crystal & space group & functional & result \\
\hline
cubic Cs$_2$ZnMnF$_6$ & Fm$\bar{3}$m, #225 & r2SCAN & unit cell volume (40 atoms) 621.6 Å³; volume per atom 15.54 Å³ \\
trigonal Ta$_2$HfSi$_3$C$_6$ & P3m1, #156 & r2SCAN-L & unit cell volume (12 atoms) 150.7 Å³ \\
rhombohedral Mn$_2$ZnC & R$\bar{3}$m, #166 & r2SCAN & unit cell volume (hexagonal axes, 12 atoms) 135.5 Å³; volume per atom 11.29 Å³ \\
monoclinic Ba$_4$PtAu & C2/m, #12 & r2SCAN & unit cell volume (12 atoms) 578.3 Å³; volume per atom 48.20 Å³ \\
tetragonal Sr$_2$Pd$_4$SnGe$_3$ & P$\bar{4}$m2, #115 & r2SCAN & unit cell volume 206.0 Å³; number of formula units Z 1; volume per atom 20.60 Å³ \\
trigonal Ge$_2$SbBiSe$_5$ & P3m1, #156 & LDA & unit cell volume (Z = 1) 216.3 Å³ \\
monoclinic ZrTi$_2$C & Cm, #8 & r2SCAN & unit cell volume (144 atoms) 2239 Å³; volume per atom 15.55 Å³ \\
NaUF5 & P21/c & r2SCAN+U & unit cell volume (Z = 4) 538.7 Å³ \\
tetragonal InPbS$_2$ & P4/mmm, #123 & PBEsol & unit cell volume 95.44 Å³; number of atoms in the cell 4 \\
tetragonal Ta$_2$MoGa & P4/mmm, #123 & r2SCAN & unit cell volume 66.09 Å³; number of atoms in the cell 4 \\
tetragonal SbSeO & I4/mmm, #139 & r2SCAN & unit cell volume (Z = 4) 230.7 Å³ \\
orthorhombic TiSi$_2$ (titanium disilicide) & Immm, #71 & r2SCAN & unit cell volume (Z = 2) 83.56 Å³ \\
tetragonal GeSiC & I$\bar{4}$m2, #119 & r2SCAN+D3(BJ) & unit cell volume 165.8 Å³; number of formula units Z 4 \\
trigonal SbSeBr (antimony selenobromide) & P3m1, #156 & rev-vdW-DF2 & unit cell volume (Z = 1) 89.41 Å³; volume per atom 29.80 Å³ \\
orthorhombic NpCoB$_4$ & Cmmm, #65 & r2SCAN & unit cell volume 228.5 Å³; number of atoms in the cell 24 \\
monoclinic Y$_2$Sc$_3$N$_5$ & C2/m, #12 & PBEsol & unit cell volume 249.5 Å³; number of atoms in the cell 20 \\
monoclinic Au$_6$P$_3$Te$_2$Se & Cm, #8 & PBEsol & unit cell volume (24 atoms) 478.0 Å³; volume per atom 19.92 Å³ \\
trigonal Zn$_3$S$_2$Se & P3m1, #156 & SevenNet-l3i5 (machine-learned potential) & unit cell volume (Z = 2) 256.5 Å³ \\
tetragonal In$_2$AlSb$_3$ & I$\bar{4}$m2, #119 & PBEsol & unit cell volume (12 atoms) 393.1 Å³; volume per atom 32.75 Å³ \\
orthorhombic TiMnIrPt & Pmmm, #47 & MACE-MPA-0 (machine-learned potential) & unit cell volume 58.71 Å³; number of atoms in the cell 4 \\
tetragonal Mg$_2$Ga$_5$ & I4/mmm, #139 & r2SCAN & unit cell volume (28 atoms) 518.8 Å³; volume per atom 18.53 Å³ \\
orthorhombic nickel germanide & Pnma, #62 & SevenNet-l3i5 (machine-learned potential) & unit cell volume 108.7 Å³; number of atoms in the cell 8 \\
Heusler ScCo$_2$Sn & - & optB86b-vdW & unit cell volume 233.5 Å³; number of atoms in the cell 16; volume per atom 14.59 Å³ \\
M-carbon (C) & - & PBEsol & unit cell volume (16 atoms) 93.83 Å³ \\